r2SCAN gives TbCo2Si2 [I4/mmm] an interband ε2 (0.5 eV) of 48, an interband ε2 (0.75 eV) of 45, an interband ε2 (1 eV) of 27, an interband ε2 (1.25 eV) of 21, an interband ε2 (1.5 eV) of 17 and an interband ε2 (2 eV) of 13.
revPBE gives CaC2-type lutetium dicarbide a formation energy of -0.1 eV per atom. As measured, it has a formation enthalpy of -117 kJ/mol (298 K).
r2SCAN predicts that ZrCrP [Pnma, orthorhombic] has a shear modulus of 108 GPa, a Young's modulus of 261 GPa, a Poisson ratio of 0.21, a density of 6.27 g/cm³, a hydrostatic bulk modulus of 147 GPa and a universal anisotropy index of 0.13.
r²SCAN + spin-orbit coupling gives CB electrons in SrCd$_{2}$P$_{2}$ [P$\bar{3}$m1, trigonal] a highest power factor over relaxation time (with a coefficient of at least 100 microvolt per K, 300 K) of 7.4 ×10¹⁰ W/(m K² s) and a highest power factor over relaxation time (with a coefficient of at least 100 microvolt per K, 600 K) of 23 ×10¹⁰ W/(m K² s).
HSE06 + spin-orbit coupling predicts that CB electrons in CaSn$_{4}$Se$_{5}$ [Immm, orthorhombic] has a Seebeck coefficient at 300 K (doping 1e+18 per cm³) of -374 μV/K, a Seebeck coefficient at 300 K (doping 1e+19 per cm³) of -203 μV/K, a Seebeck coefficient at 300 K (doping 1e+20 per cm³) of -86 μV/K and a Seebeck coefficient at 300 K (doping 1e+21 per cm³) of -32 μV/K.
r2SCAN predicts that La$_{4}$SiO$_{8}$ [Pnma, orthorhombic] (at 600 K) has a lattice thermal conductivity within one 100 nm grain (a) of 1.0 W/(m K), a lattice thermal conductivity within one 100 nm grain (b) of 1.4 W/(m K) and a lattice thermal conductivity within one 100 nm grain (c) of 1.6 W/(m K).
r2SCAN gives LaMg$_{2}$Si$_{2}$ [I4/mmm, tetragonal] a field gradient Vzz (La) of 6.09 ×10²¹ V/m², a field gradient's asymmetry (La) of 0.00, a quadrupole coupling size (La) of 30.3 MHz, a highest NQR line (La) of 6.50 MHz, a field gradient Vzz (Mg) of -0.44 ×10²¹ V/m² and a field gradient's asymmetry (Mg) of 0.00.
Eliashberg theory (on r²SCAN's linear response, with PBEsol's spin-orbit correction) gives Ta$_{3}$B$_{2}$ [P4/mbm, tetragonal] a Sommerfeld coefficient γ in r2SCAN, with any correction for spin-orbit coupling of 3.66 mJ/(mol K²), a superconducting temperature by anisotropic Eliashberg theory in r2SCAN, with any correction for spin-orbit coupling of 0.0 K, an electron-phonon coupling λ of 0.20, a superconducting temperature by isotropic Eliashberg theory of 0.0 K, a product of λ and the phonons' mean square energy in r2SCAN, with any correction for spin-orbit coupling of 276 meV² and a logarithmic mean energy of the phonons that couple in r2SCAN, with any correction for spin-orbit coupling of 26.6 meV.
r²SCAN+rVV10 predicts that non-crystalline Si$_{30}$Ge$_{20}$Se$_{31}$Te$_{19}$ (remark: a learned potential made the glass) has a density of 4.11 g/cm³.
r2SCAN gives Ca$_{8}$P$_{2}$N$_{3}$ [C2/m, monoclinic] a bulk over shear modulus of 2.05, a longitudinal sound speed of 6.03 km/s, a transverse sound speed of 3.28 km/s, a mean sound speed of 3.66 km/s, a Debye temperature of 381 K and a minimum lattice thermal conductivity of 0.86 W/(m K).
r2SCAN predicts that Ag3Sc3ZrS8 [R-3m] has a field gradient Vzz (Zr) of 1.38 ×10²¹ V/m², a field gradient's asymmetry (Zr) of 0.00, a quadrupole coupling size (Zr) of 5.88 MHz and a highest NQR line (Zr) of 1.76 MHz.
r²SCAN+rVV10 predicts that BaSm$_{2}$Te$_{4}$ [Pnma, orthorhombic] (remark: 4f levels left out) has an energy above hull of 0.0 meV/atom, a density of 6.16 g/cm³ and a formation energy with spin-orbit coupling of -1.836 eV/atom.
HSE06 + spin-orbit coupling predicts that mobile holes (h⁺) in CdAlAsSe [R3m, rhombohedral] has a Seebeck coefficient at 900 K (doping 1e+18 per cm³) of 646 μV/K, a Seebeck coefficient at 900 K (doping 1e+19 per cm³) of 450 μV/K, a Seebeck coefficient at 900 K (doping 1e+20 per cm³) of 266 μV/K and a Seebeck coefficient at 900 K (doping 1e+21 per cm³) of 122 μV/K.
r²SCAN+rVV10 gives InSbSe4 [P2/m] a bulk modulus of 33 GPa.
HSE06 gives a Cd$_{Ir}$ center in L12 TiIr$_{3}$ [Pm$\bar{3}$m, cubic] (1 in 24) a density of states within about 0.4 eV of the Fermi level of 0.474 states/eV per atom.
r2SCAN gives Na2In2IrO6 [C2/m] an energy above hull of 74 meV/atom, a cohesive energy of 4.38 eV/atom, a density of 6.48 g/cm³ and a formation energy with spin-orbit coupling of -1.562 eV/atom.
SevenNet-0 (machine-learned potential) gives PdPtNi$_{2}$Ge$_{2}$ [P4mm, tetragonal] an elastic constant C11 of 175.9 GPa, an elastic constant C12 of 165.2 GPa, an elastic constant C13 of 148.4 GPa, an elastic constant C33 of 264.2 GPa and an elastic constant C44 of -9.05 GPa.
HSEsol gives Mg$_{2}$Pd$_{3}$In [R$\bar{3}$m, rhombohedral] a lowest optical phonon at the zone centre (negative if imaginary) of -34.59 cm⁻¹.
HSE06 gives Ni$_{6}$TiSi$_{3}$Ge [Amm2, orthorhombic] a formation energy of -0.6 eV per atom.
r2SCAN gives scandium monosulphide [P6$_{3}$/mmc, hexagonal] a phonon energy below which half of the resistivity at 77 K lies of 21 meV.
PET-MAD-S 1.6 (machine-learned potential) predicts that LaNiO$_{3}$ [Imma, orthorhombic] (+1.5% shear strain between [010] and [001]) (remark: without LO-TO splitting) has a highest zone-center phonon frequency of 597 cm⁻¹.
r2SCAN gives Ti$_{3}$NbPt$_{12}$ [P4/mmm, tetragonal] a colour CIELAB (L*) of 82, a colour CIELAB (a*) of 4, a colour CIELAB (b*) of -4 and a colour CIELAB (C*) of 6.
r²SCAN+rVV10 gives BaCaGeS4 [P21/m] an energy above hull of 11 meV/atom, a cohesive energy of 4.64 eV/atom and a density of 3.57 g/cm³.
HSEsol predicts that WGe$_{5}$C$_{6}$ [C222, orthorhombic] (at 12 GPa) has a density of states within about 0.4 eV of the Fermi level of 0.265 states/eV per atom.